Simulation summary

2H-AuAlO2 (P63/mmc, No. 194) by GGA-PBEsol → absolute entropy at 298.15 K 75.76 J/(mol K)
Ca5Ga2N4 (Cmce) by r²SCAN → average atomic volume at 300 K 17.67 A^3/atom, ρ(300 K) 3.38 g cm⁻³, B_static 75 GPa, K(T = 0 K) 73 GPa, K(T = 300 K) 71 GPa, isobaric heat capacity at 300 K 239 J/(mol K) [experimental value: Ca5Ga2N4 (phase not stated): density = 3.42 g/cm³ (orthorhombic, X-ray density)]
Mo2Cr (Cmcm, No. 63) by r²SCAN → ΔE_hull 143 meV/atom, E_coh 4.77 eV atom⁻¹, total density of states (TDOS) at E_F 0.39 per eV per atom, bare linear specific-heat coefficient γ_b 2.76 mJ/(mol K²), mass density 9.32 g cm⁻³
CrRhTiO6 (P42nm, No. 102) by r²SCAN+U → ΔE_hull 53 meV/atom, total density of states (TDOS) at E_F 0.17 per eV per atom, bare linear specific-heat coefficient γ_b 3.60 mJ/(mol K²), mass density 5.42 g cm⁻³
Cs2LiCu2Br6 (C2/m) by r²SCAN+rVV10 → ΔE_hull 37 meV/atom, E_coh 3.08 eV atom⁻¹, total density of states (TDOS) at E_F 0.37 per eV per atom, bare linear specific-heat coefficient γ_b 9.6 mJ/(mol K²), mass density 4.36 g cm⁻³
FePd4Zn (P4/mmm) by r²SCAN → ΔE_hull 11 meV/atom, E_coh 4.07 eV atom⁻¹, total density of states (TDOS) at E_F 0.39 per eV per atom, bare linear specific-heat coefficient γ_b 5.52 mJ/(mol K²), mass density 10.59 g cm⁻³
GdYO2 (P63/mmc, No. 194) by r²SCAN → ΔE_hull 98 meV/atom, E_coh 6.55 eV atom⁻¹, total density of states (TDOS) at E_F 0.07 per eV per atom, bare linear specific-heat coefficient γ_b 0.68 mJ/(mol K²), mass density 6.30 g cm⁻³
NdFeSi2 (Cmcm, No. 63) by r²SCAN → ΔE_hull 6 meV/atom, total density of states (TDOS) at E_F 0.38 per eV per atom, bare linear specific-heat coefficient γ_b 3.60 mJ/(mol K²), mass density 6.00 g cm⁻³, total magnetization excluding 4f moments 0.00 μB per formula unit
SrAg (Cmcm) by r²SCAN, harmonic → first phonon band gap edge ratio from r2SCAN (upper/lower, 1 when there is no gap) 1, zero-point energy (ZPE) calculated with r2SCAN 15.4 meV/atom, r2SCAN phonon entropy S_ph(298 K) 98.6 J/(mol K)
Co4InGe6 (I-42m) by r²SCAN → ΔE_hull 56 meV/atom, E_coh 4.07 eV atom⁻¹, total density of states (TDOS) at E_F 0.46 per eV per atom, bare linear specific-heat coefficient γ_b 11.9 mJ/(mol K²), mass density 7.97 g cm⁻³
Ni2Ga2Ge (C2/m, No. 12) by PBEsol+DMFT → electronic heat capacity coefficient 2.965 mJ/(mol K²)
Sc6Sb3AsSe2 (C2/m, No. 12) by r²SCAN → ΔE_hull 25 meV/atom, E_coh 4.75 eV atom⁻¹, total density of states (TDOS) at E_F 0.36 per eV per atom, bare linear specific-heat coefficient γ_b 10.1 mJ/(mol K²), mass density 5.25 g cm⁻³, formation energy E_f calculated with spin–orbit coupling (SOC) -1.436 eV atom⁻¹